Task: estimate the PET-MAD, on structures that it relaxed and DFT didn't result for the (101) facet of CoNi₂Bi₂S₂ (space group I2₁2₁2₁) (remark: on the second side of (101), next to Co and Ni).
Answer: MLIP energy of adjacent coadsorbed H₂ fragments (MLIP-relaxed structures) 0.50 eV

Q: What does PET-MAD, on structures that it relaxed and DFT didn't give for the (110) surface of Li2MgNiAs2 (space group I-42d) (remark: on (110), next to As and Ni)?
A: The MLIP energy of adjacent coadsorbed H₂ fragments (MLIP-relaxed structures) is 0.39 eV.